Calculated properties

At the SG4 level, Ag2HgGeTe4 (#82) ((001) in-plane biaxial strain of -1.5%) (remark: without LO-TO splitting) shows a highest zone-center phonon frequency of 212 cm-1.
At the GW (G0W0@HSE06) level, Ba3V2O7 (#139) shows a computed least direct gap of 2.51 eV, a computed band gap with spin-orbit coupling of 2.39 eV, a quasiparticle weight at valence top of 0.74 and a quasiparticle weight at conduction bottom of 0.75.